{"formula": "Au3Ge", "sg": "#59", "xc": "PET-MAD-S 1.6 (machine-learned potential)", "remark": "doubtful: it relaxed to a cell whose proportions differ from the given one's by over 8%", "cell volume V [Å³]": 140.9, "number of atoms in the cell": 8}
{"formula": "Mg2Ni3Si Laves phase", "xc": "r2SCAN", "cell volume V (hexagonal axes) [Å³]": 232.7, "number of atoms in the cell": 18, "volume per atom [Å³]": 12.93}
{"formula": "LiLaSnP2", "sg": "#14", "xc": "r2SCAN", "cell volume V (20 atoms) [Å³]": 514.8}
{"formula": "K2MoO3(C2O4)·H2O", "sg": "#14", "xc": "r2SCAN+U+rVV10", "cell volume V [Å³]": 800.4, "number of formula units Z": 4}
{"formula": "Sc4Ir3", "sg": "#148", "xc": "r2SCAN", "cell volume V (hexagonal axes, Z = 6) [Å³]": 726.2}
{"formula": "scheelite-type PbWO4", "sg": "I41/a", "xc": "r2SCAN+rVV10", "cell volume V (Z = 4) [Å³]": 354.7}
{"formula": "HgZn2Se3", "sg": "#9", "xc": "r2SCAN+rVV10", "cell volume V [Å³]": 586.1, "number of atoms in the cell": 24, "volume per atom [Å³]": 24.42}
{"formula": "Ca4H3F5", "sg": "#6", "xc": "HSE06", "cell volume V (Z = 1) [Å³]": 147.3}